crystal, space group, case, method, result
tetragonal ordered ZrIn0.5Al0.5, #123, -, DFT-r2SCAN, stiffness matrix element C11 179 GPa; stiffness matrix element C12 63.3 GPa; stiffness matrix element C13 69.8 GPa; stiffness matrix element C33 171 GPa; stiffness matrix element C44 84.4 GPa; stiffness matrix element C66 28.1 GPa
α-calcium metasilicate, #15, interstitial Cl (Cl_i), "the study of a defect (r2SCAN, against HSE06's band edges)", "defect formation energy at mid-gap under the most favorable growth conditions 1.51 eV; chlorine interstitial defect formation energy relative to the pure element, with the Fermi level at midgap 0.31 eV"
tetragonal SrLa3Au4, #123, -, DFT-r2SCAN, wavelength of the reflectance dip 400 nm; R at the reflectance dip 20 %
NZP-type KZr2(AsO4)3, -, -, DFT-r2SCAN, rigidity modulus 38.2 GPa; Young's modulus E 102 GPa; ν 0.33; ρ 3.59 g/cm3; incompressibility K 101 GPa; elastic anisotropy index Aᵁ 0.67